Calculated properties

rhombohedral HfSnO3 in #148 by r2SCAN+rVV10 shifted to the HSE06 gap => refractive index n (λ → ∞) 2.10, high-frequency dielectric constant 4.41, refractive index n (λ = 589 nm) 2.18, long-wavelength Δn 0.132, optical birefringence at 589 nm 0.154, Abbe no. 17
rhombohedral CuTlO2 in #166 by DFT (LDA) => minimum optical phonon frequency ω_min at the Γ point (imaginary modes negative) 104.5 cm-1
monoclinic Ba2MgB2S6 in #12, conduction electrons by HSE06 + SOC => Seebeck coefficient S at T = 900 K and doping concentration 1e+18 cm⁻³ -654 uV/K, Seebeck coefficient S at T = 900 K and doping concentration 1e+19 cm⁻³ -456 uV/K, Seebeck coefficient S at T = 900 K and doping concentration 1e+20 cm⁻³ -259 uV/K, Seebeck coefficient S at T = 900 K and doping concentration 1e+21 cm⁻³ -83 uV/K
Al0.9375Ga0.0625As0.125P0.875/GaAs heterostructure on a (001) GaAs substrate by HSE06 + SOC => band offset CBM(GaAs) − CBM(Al0.9375Ga0.0625As0.125P0.875) 0.257 eV, band offset VBM(Al0.9375Ga0.0625As0.125P0.875) − VBM(GaAs) -0.815 eV, theoretical energy gap of Al0.9375Ga0.0625As0.125P0.875 1.86 eV, theoretical energy gap of GaAs 1.30 eV
tetragonal Sc5MgRu4 in #123 by DFT (r2SCAN) => elastic tensor component C11 224 GPa, elastic tensor component C12 62.7 GPa, elastic tensor component C13 60.5 GPa, elastic tensor component C33 124 GPa, elastic tensor component C44 41.4 GPa, elastic tensor component C66 36.8 GPa
tetragonal Zr2RuGe2 (100) in #127, 16.1 Å thick layer by DFT (PBEsol) => DOS within ~0.2 eV of EF 0.556 states/eV per atom
orthorhombic ScCo2Sn2 in #59 by DFT (r2SCAN) => formation energy from the elements -0.23 eV/atom
rhombohedral GeSn8C in #160 by hybrid DFT (HSE06) => DOS within ~0.2 eV of EF 0.148 states/eV per atom
monoclinic Ca4Ni2CuC5 in #12 by DFT (r2SCAN) => partial DOS of Ca 3d states at EF per eV and Ca atom 0.19, partial DOS of Ni 3d states at EF per eV and Ni atom 0.13, partial DOS of Cu 3d states at EF per eV and Cu atom 0.078, partial DOS of C 2p states at EF per eV and C atom 0.11
tetragonal Y2PdPt4Ga3 in #115 by DFT (r2SCAN) => formation energy from the elements -0.99 eV/atom
cubic Mn2RuGe in #216 by DFT (r2SCAN) => average net Bader charge per Mn atom 0.53 e, average net Bader charge per Ru atom -0.81 e, average net Bader charge per Ge atom -0.25 e
orthorhombic BaSrCu2Cr2As4 in #21 by r2SCAN+rVV10 => DOS within ~0.4 eV of EF 0.380 states/eV per atom, spin polarization P close to the Fermi level 93.66 %, highest spin moment of any atom 3.202 μ_B
Cmc21 Si2N2O(110) on Fd-3m C(100) by r2SCAN+rVV10 => work of separation W_sep 3.45 J m-2, minimum interfacial distance 1.49 Å, interface dipole potential -0.49 eV
tetragonal Cu2ZnSnS4 in #82, point defect Hf_Cu (site 1 of 2), 1 out of 8 by DFT (PBEsol) => theoretical occupied-unoccupied gap 0.000 eV
BaCuSF in P4/nmm, F vacancy by DD-RSH-CAM => trap level Et − Ev (+1/0) 2.60 eV, trap depth Ec − Et (+1/0) 1.15 eV
tetragonal SrMgPdGe2 in #119, sheared by +4.5% between the [100] and [001] axes by WC => DOS within ~0.2 eV of EF 0.339 states/eV per atom